Calculated properties

According to DFT (r2SCAN), CuCo4FeSe8 in F-43m has a V_zz(Cu) of -0.039 ×10²¹ V/m², an asymmetry parameter of the electric field gradient at Cu of 0.00, a magnitude of C_Q(Cu) of 0.208 MHz, a Cu NQR frequency ν_NQR (highest line) of 0.104 MHz, a V_zz(Co) of -2.23 ×10²¹ V/m² and an asymmetry parameter of the electric field gradient at Co of 0.00.

At the r²SCAN+rVV10 level, ErPuI6 in R-3 shows a V_zz(I) of 21.8 ×10²¹ V/m², an asymmetry parameter of the electric field gradient at I of 0.51, a magnitude of C_Q(I) of 363 MHz and an I NQR frequency ν_NQR (highest line) of 104 MHz.

According to DFT (r2SCAN), CaHfTaIr2 in I-4m2 has a V_zz(Ca) of 1.70 ×10²¹ V/m², an asymmetry parameter of the electric field gradient at Ca of 0.00, a magnitude of C_Q(Ca) of 1.68 MHz, a Ca NQR frequency ν_NQR (highest line) of 0.360 MHz and an asymmetry parameter of the electric field gradient at Hf of 0.00.

At the r²SCAN+rVV10 level, C5H10N2O8Zn in P-1 shows a V_zz(Zn) of 2.76 ×10²¹ V/m², an asymmetry parameter of the electric field gradient at Zn of 0.54, a magnitude of C_Q(Zn) of 8.14 MHz and a Zn NQR frequency ν_NQR (highest line) of 2.32 MHz.

At the DFT (r2SCAN) level, FeNiGaAl in Pmmm shows a V_zz(Ga) of -3.85 ×10²¹ V/m², an asymmetry parameter of the electric field gradient at Ga of 0.27, a magnitude of C_Q(Ga) of 15.9 MHz, a Ga NQR frequency ν_NQR (highest line) of 8.04 MHz, a V_zz(Al) of 1.04 ×10²¹ V/m² and an asymmetry parameter of the electric field gradient at Al of 0.05.

At the DFT (r2SCAN) level, V11Ru in Immm shows a V_zz(Ru) of -0.81 ×10²¹ V/m², an asymmetry parameter of the electric field gradient at Ru of 0.67, a magnitude of C_Q(Ru) of 9.02 MHz and a Ru NQR frequency ν_NQR (highest line) of 2.52 MHz.

At the DFT (r2SCAN) level, Au8In2Ge in Immm shows a V_zz(In) of -6.84 ×10²¹ V/m², an asymmetry parameter of the electric field gradient at In of 0.34, a magnitude of C_Q(In) of 128 MHz, an In NQR frequency ν_NQR (highest line) of 21.1 MHz, a V_zz(Ge) of 5.19 ×10²¹ V/m² and an asymmetry parameter of the electric field gradient at Ge of 0.05.

According to r²SCAN+rVV10, C26H26Br2CuN6O2S2 in P-1 has a V_zz(Cu) of -12.9 ×10²¹ V/m², an asymmetry parameter of the electric field gradient at Cu of 0.24, a magnitude of C_Q(Cu) of 68.6 MHz, a Cu NQR frequency ν_NQR (highest line) of 34.6 MHz, a V_zz(O) of 11.3 ×10²¹ V/m² and an asymmetry parameter of the electric field gradient at O of 0.83.